Calculated properties

formula	symmetry	system	theory	remark	result	experimental value
KNa2YSi6O15	Imma	K vacancy, in the growth that favours it most	r²SCAN with HSE06 band edges	further charges may be stable	defect formation energy E^f for a mid-gap Fermi level 0.17 eV	-
CaBiO2Cl	P2_1/m	at T = 300 K	r2SCAN meta-GGA	-	phonon frequency below which 50% of the heat is carried for a grain size of 100 nm 56 cm⁻¹; phonon frequency below which 90% of the heat is carried for a grain size of 100 nm 340 cm⁻¹	-
W4Mo5	I4/mmm	-	r2SCAN meta-GGA	-	σ_abs/V for a small spherical nanoparticle in water at λ = 400–700 nm 9.3 μm²/μm³; σ_abs/V for a small spherical nanoparticle in water at λ = 700–1350 nm 5.0 μm²/μm³	-
PbGd8O13	R-3m	-	r²SCAN, for its lowest face	-	γs 0.08 J m⁻²; surface ionisation energy (IE) for this crystal face 5.01 eV	-
In2CrVO6	R3	-	r²SCAN+U	-	mean phonon frequency ⟨ω⟩ for In atoms 169 cm⁻¹; mean phonon frequency ⟨ω⟩ for Cr atoms 312 cm⁻¹; mean phonon frequency ⟨ω⟩ for V atoms 293 cm⁻¹; mean phonon frequency ⟨ω⟩ for O atoms 440 cm⁻¹	-
Cs2UTeI5	I4mm	-	r²SCAN+U	-	calculated smallest valence-to-conduction band separation at the same k-point 0.74 eV; calculated SOC-corrected band gap 0.36 eV	-
ZnP2S6	C2/c	point defect Dy_Zn	r²SCAN with HSE06 band edges	4f levels left out	(0/+) thermodynamic transition level above the valence band edge 1.59 eV; donor ionization energy (0/+) 1.45 eV; acceptor ionization energy (−/0) 1.78 eV; (−/0) thermodynamic transition level below the conduction band edge 1.26 eV	-
WMnFe3Ge	Amm2	-	r²SCAN+rVV10	-	average volume per atom 12.9 Å³/atom	-
Y5Rh4Sn	P4/mmm	-	r2SCAN meta-GGA	-	L* value 73; a* 3; yellowness (b*) 5; chroma (C*ab) 6	-
CsNi(SCN)3	P2_1/c	-	r2SCAN meta-GGA	-	energy above the convex hull 197 meV atom⁻¹; cohesive energy Ec 4.82 eV/atom; ρ 2.60 g/cc	-
Ca2VN3	C2/c	-	r2SCAN meta-GGA	-	bulk/shear modulus ratio 1.87; longitudinal wave speed cL 7.18 km/s; sound velocity vT (shear mode) 4.01 km/s; average elastic wave velocity vm 4.47 km/s; θD 552 K; minimum phonon thermal conductivity 1.5 W/(m K)	-
Sr7Sn(BO3)6	R-3	-	r2SCAN meta-GGA	-	electronic dielectric constant 2.97; phonon contribution to the static permittivity 8.19; refr. index 1.72; birefringence Δn 0.009; below-gap reflectance 0.071; αe 39.3 Å³ per formula unit	-
GaSnO(BO3)	Pnma	-	r2SCAN meta-GGA	-	stiffness coefficient c11 97.7 GPa; stiffness coefficient c12 54.6 GPa; stiffness coefficient c13 63.9 GPa; stiffness coefficient c22 250 GPa; stiffness coefficient c23 77.2 GPa; stiffness coefficient c33 119 GPa	-
Rh2Ni2Mg3In	Fmmm	biaxially strained by +3% in the (100) plane	r2SCAN meta-GGA	-	lowest ω_opt(Γ) (< 0 if imaginary) 64.68 cm⁻¹	-
NbIr2Ga	I4/mmm	-	MS1	-	DOS within ~0.2 eV of EF 0.267 states/eV per atom; average vF 4.306 10⁵ m/s	-
CaMgSiO4 (calcium magnesium orthosilicate)	Pnma	-	r2SCAN meta-GGA	-	energy above the convex hull 45 meV atom⁻¹; cohesive energy Ec 6.00 eV/atom; ρ 3.28 g/cc	density 3.03 g/cm³ (olivine)
Ba5Sb3F	I4/mcm	holes	r²SCAN + SOC	The undoped crystal's own electrons and holes change the coefficient by 10 μV/K or more up to 10¹⁸ per cm³ at 900 K, and the second set's often at heavier doping and lower temperature too. Those values hang on the gap, and on giving electrons and holes the same relaxation time. r2SCAN usually makes a gap too narrow. HSE06 gives these bands a gap of 0.95 eV	Seebeck coefficient at 600 K and a carrier concentration of 1e+18 cm⁻³ 521 uV/K; Seebeck coefficient at 600 K and a carrier concentration of 1e+19 cm⁻³ 328 uV/K; Seebeck coefficient at 600 K and a carrier concentration of 1e+20 cm⁻³ 157 uV/K; Seebeck coefficient at 600 K and a carrier concentration of 1e+21 cm⁻³ 38 uV/K	-
Ba2ZnBi2(010) [Ibam] covered by TiSi(110) [Pnma]	-	-	r²SCAN+rVV10	-	minimum interfacial distance 2.90 Å; dipole-induced potential shift at the interface 1.34 eV	-
K2TaNbO6	Cm	+1% uniaxial strain along [001]	HSE06 hybrid DFT	doubtful	harmonic mean of the directional hole effective masses 1.602 mₑ	-
tetragonal WSi2	I4/mmm	-	rev-vdW-DF2	-	formation enthalpy -0.31 eV/atom	formation enthalpy -22 kcal/mol (C11 tetragonal)
ZrPdNiSn	F-43m	(110) surface, d_slab = 4.5 Å	HSE06 hybrid DFT	-	calculated band gap 0.00 eV	-
Rh2O3(II)-type Fe2O3	Pbcn	-	HSE06 hybrid DFT	-	calculated band gap 3.08 eV	Fe2O3 (R-3c): band gap 2.3 eV
Na3Np2SbTe6	C2/m	-	r²SCAN+rVV10	-	electron effective mass along the b axis 0.81 mₑ; mn* at 7° to the bc-plane normal 0.86 mₑ; electron effective mass along a direction 7° from [001] 1.2 mₑ	-
Zr4ON3	Cmmm	-	r2SCAN meta-GGA	-	plasma frequency ωp 5.91 eV; vF,rms 6.95 ×10⁵ m/s; interconnect figure of merit ρλ 10.4 ×10⁻¹⁶ Ω m²; ωp,min 4.77 eV; highest plasma frequency ωp in any direction 7.00 eV; best-axis ρλ 7.94 ×10⁻¹⁶ Ω m²	-